formula, space group, method, S_vib(50 K) [J/(mol K)], S_vib(100 K) [J/(mol K)], S_vib(200 K) [J/(mol K)], S_vib(298 K) [J/(mol K)], S_vib(600 K) [J/(mol K)], S_vib(1000 K) [J/(mol K)], experiment
Co3Al2Si3O12, Ia-3d, r2SCAN+U, 16, 64, 188, 304, 578, 812, -
Sr2YMoO6 double perovskite, -, r2SCAN+U, 17, 64, 158, 233, 389, 512, -
palladium sulfate (PdSO4), C2/c, r²SCAN, 11.4, 31.8, 71.4, 105.6, 185.4, 254.4, -
yttrium tritelluride (YTe3), Cmcm, r2SCAN+rVV10, 27.6, 74.8, 136.8, 175.6, 244.4, 295.2, -
Ta3Se4, P63/m, r²SCAN, 23.8, 79.8, 175.0, 238.7, 357.7, 445.9, -
barium nickel vanadate (BaNi2V2O8), R-3, r2SCAN+U, 20, 69, 174, 263, 454, 610, -
NaSi3BO8, P-1, r²SCAN, 10, 42, 113, 181, 344, 491, -
Ba2MnTe3 (barium manganese telluride), Pnma, r2SCAN+rVV10, 54.6, 129.0, 223.2, 280.8, 384.6, 460.8, -
K2Ag4S3, C2/m, r²SCAN, 76.5, 172.8, 305.1, 389.7, 543.6, 657.9, -
NdTe, Fm-3m, r2SCAN+rVV10, 18.8, 43.2, 74.4, 93.6, 128.0, 153.4, standard entropy = 23.3 cal/(mol K) (298 K)
rubidium dichromate (Rb2Cr2O7), C2/c, r²SCAN, 54, 124, 229, 306, 465, 596, -
InGeWO6, P42nm, r2SCAN+U, 7.2, 33.3, 96.3, 154.8, 286.2, 394.2, -